Computed values

Calculations on K$_{2}$BaPt$_{2}$Te$_{4}$ (Immm) with HSE06 yield a calculated least direct gap of 1.45 eV.
Calculations on Na$_{2}$MoO$_{4}$ (Pc) with r²SCAN yield a net moment of 0.00 μB per atom.